First-principles data

DFT-PBEsol predicts that HfMoN2 (space group Pnma) has a conventional cell volume (Z = 4) of 170.3 Å³.

r2SCAN+rVV10 predicts that neodymium(III) formate (space group R3m) has a cell volume (hexagonal axes) of 390.8 Å³ and a number of atoms in the cell of 39.